Computed values

We ran r²SCAN on Ac11Cr4ThN20 (#75) and found that its conventional cell volume (Z = 1) is 583.9 Å³. We ran r²SCAN+rVV10 on SeI2Cl6 (C2/c) and found that its unit-cell volume is 1140 Å³ and its number of atoms in the cell is 36. We ran MACE-MPA-0 (machine-learned potential) on Ga2AlPAs2 (C2) and found that its volume of the unit cell (Z = 4) is 542.0 Å³. We ran r²SCAN on TbTl9 (#10) and found that its unit cell volume is 294.6 Å³ and its number of atoms in the cell is 10. We ran mBEEF on SnGeTa2O6 (#5) and found that its unit cell volume is 325.5 Å³, its number of formula units Z is 2 and its volume per atom is 16.27 Å³. We ran r²SCAN on BaSr3Cu8(BO3)8 (#16) and found that its volume of the conventional unit cell is 555.7 Å³, its number of formula units Z is 1 and its volume per atom is 12.63 Å³. When Na2Cu2ZrTe4 (#12) is calculated with MACE-MPA-0 (machine-learned potential), the cell volume V is 469.7 Å³ and the number of atoms in the cell is 18. We ran GGA-PBE on ZnCd2Se2Te (#156) and found that its unit-cell volume is 178.2 Å³ and its number of atoms in the cell is 6. When CuAl2Se4 (#121) is calculated with GGA-PBEsol, the volume of the unit cell (Z = 2) is 315.7 Å³. When Zr4Si3GeTe2Se2 (#42) is calculated with HSE, the unit-cell volume is 981.3 Å³, the number of atoms in the cell is 48 and the volume per atom is 20.44 Å³. When Pb2TiSnO6 (#99) is calculated with GGA-PBEsol, the conventional cell volume (Z = 1) is 130.2 Å³. When Cd2In2O5 (R3m) is calculated with r²SCAN, the conventional cell volume (hexagonal axes) is 399.9 Å³, the number of formula units Z is 3 and the volume per atom is 14.81 Å³. When CuAlGe2P4 (Pc) is calculated with r²SCAN, the conventional cell volume is 310.9 Å³, the number of atoms in the cell is 16 and the volume per atom is 19.43 Å³. We ran SevenNet-l3i5 (machine-learned potential) on Ta2Co (I4/mcm) and found that its unit cell volume (12 atoms) is 187.1 Å³. When Ag2AlInS2Te2 (#5) is calculated with r²SCAN, the unit cell volume is 436.0 Å³ and the number of formula units Z is 2. We ran GGA-PBEsol on Ca2La4Co3Ni (#8) and found that its unit cell volume is 493.1 Å³ and its number of atoms in the cell is 20.